In4MgSc5 (Pmmm, No. 47) | r²SCAN | elastic constant (C11): 98.7 GPa | elastic constant (C12): 52.0 GPa | elastic constant (C13): 47.6 GPa | elastic constant (C22): 100 GPa | elastic constant (C23): 54.8 GPa | elastic constant (C33): 99.8 GPa
vaterite-type BGdO3 (C2/c, No. 15) | r²SCAN | elastic constant (C11): 260 GPa | elastic constant (C12): 98.0 GPa | elastic constant (C13): 126 GPa | elastic constant (C22): 260 GPa | elastic constant (C23): 129 GPa | elastic constant (C33): 331 GPa
AgMgCo2F8 (Amm2) | r2SCAN+U | nearest neighbours (Co–F): 1.98 Å | nearest neighbours (Mg–F): 1.98 Å | nearest neighbours (Ag–F): 2.11 Å
BiDy2Rb3Te6 (C2/m, No. 12) | r2SCAN+rVV10 | electron density of states mass: 1.6 m_e | effective density of conduction states at 300 K: 4.9e+19 per cm³ | distance to the next conduction band: 0.13 eV | hole mass: 1.8 m_e | hole density of states mass: 4.0 m_e | effective density of valence states at 300 K: 2e+20 per cm³
BiFO4S (C2/m, No. 12), conduction electrons | HSE06+SOC | Seebeck coefficient at 300 K (doping 1e+18 per cm³): -574 μV/K | Seebeck coefficient at 300 K (doping 1e+19 per cm³): -376 μV/K | Seebeck coefficient at 300 K (doping 1e+20 per cm³): -189 μV/K | Seebeck coefficient at 300 K (doping 1e+21 per cm³): -53 μV/K
(0001) SiSn3Zr5 surface (P63/mcm, No. 193), Zr2Si-terminated, with Zr3Sn3 beneath | r²SCAN | work function: 3.08 eV
interface of InAs1−xSbx (x = 0.875) with InxGa1−xSb (x = 0.9375) grown on In0.9375Ga0.0625Sb(001) | HSE06+SOC (remark: a layer has next to no gap) | electron barrier from the first layer into the second: 0.143 eV | hole barrier from the first layer into the second: -0.0230 eV | theoretical first layer's gap: -0.0568 eV | theoretical second layer's gap: 0.0628 eV
Pt4S3Se (P-4m2, No. 115) | HSE06 | theoretical least direct gap: 1.56 eV | theoretical band gap with spin-orbit coupling: 1.47 eV | theoretical least direct gap with spin-orbit coupling: 1.47 eV
S2Sc6Se3Te (C2/m, No. 12) | r²SCAN | width of hyperbolic range: 0.00 eV | mean interband ε2 from 800 to 2500 nm: 27
Se4Te (Cc, No. 9) | r2SCAN and r2SCAN+rVV10 (remark: signs depend on the cell's orientation) | electrons' part of the Pockels coefficient (r33): 10.3 pm/V | electrons' part of the Pockels coefficient (r53): -6.48 pm/V | electrons' part of the Pockels coefficient (r11): -5.78 pm/V | electrons' part of the Pockels coefficient (r31): -7.23 pm/V | electrons' part of the Pockels coefficient (r62): -3.68 pm/V | electrons' part of the Pockels coefficient (r13): -2.63 pm/V
HfIn2MgO6 (R3, No. 146), absolute temperature 300 K | r²SCAN | median free path (heat carriers): 94 nm | median speed (heat carriers): 3.1 km/s | median lifetime (heat carriers): 24 ps
Cr2MoV8 (C2/m, No. 12) | r²SCAN | shear modulus: 42 GPa
BaCuScTe3 (Cmcm) | r2SCAN and r2SCAN+rVV10 | electronic permittivity: 9.62 | ionic permittivity: 9.67 | refractive index: 3.10 | birefringence: 0.361 | reflectance below the gap: 0.262 | electronic polarisability: 30.8 Å³ per formula unit
NbS8Sn3 (C2/m, No. 12), freestanding sheet, 2-layer-thick film | r2SCAN+D3(BJ) (remark: doubtful: the cells may differ in a second way, such as a distortion that only some of them made, so their differences needn't come from the stated change) | cleavage energy: 0.31 J/m²
Cl2I4K2Ti (C2/m, No. 12) | r2SCAN+rVV10 | energy above hull: 4 meV/atom | cohesive energy: 3.22 eV/atom | density: 3.82 g/cm³ | formation energy with spin-orbit coupling: -1.518 eV/atom
MgAg2 (Cmcm) | r²SCAN | electrons per atom (filled shells, Ag 4d): 9.9 | band centre from the Fermi level (filled shells, Ag 4d): -5.13 eV
LiAuH2 (R-3m), (11-20) surface, 4.7 Å film | HSE06+BSE | binding energy of the lowest direct exciton: 1.095 eV | energy of the lowest bright exciton: 1.762 eV
hexagonal MoTe2 | PBEsol+DMFT | largest lasting moment of a d shell in the paramagnet: 0.028 μB | largest instantaneous moment of a d shell: 1.787 μB
LaRhAg (Cmcm) | r²SCAN | width of hyperbolic range: 0.00 eV | mean interband ε2 from 800 to 2500 nm: 35
Hf2PZr (Cmcm, No. 63) | r²SCAN | states at the Fermi level: 0.61 per eV per atom
Nb14FeIr (P4/mmm) | r²SCAN | states at the Fermi level per eV per atom of its element (Nb 4d): 0.70 | states at the Fermi level per eV per atom of its element (Fe 3d): 0.86 | states at the Fermi level per eV per atom of its element (Ir 5d): 0.36
AgAlMg2S4 (I-42m, No. 121) | r²SCAN | mean electronic relative permittivity: 4.439 | long-wavelength refractive index (mean over directions): 2.107 | birefringence (extraordinary less ordinary index): -0.058
Mn2NiPd (P4/nmm) | PET-OMat-S (machine-learned potential) (remark: not the ground state) | elastic constant C44: 88.75 GPa | Poisson's ratio (Hill average): 0.355 | longitudinal speed of sound in a polycrystal: 5.581 km/s | transverse speed of sound in a polycrystal: 2.645 km/s | elastic Debye temperature: 375.1 K
HfInS2 (R3m, No. 160) | r²SCAN | reflectance (450 nm): 38 % | reflectance (550 nm): 14 % | reflectance (633 nm): 45 % | reflectance (650 nm): 49 %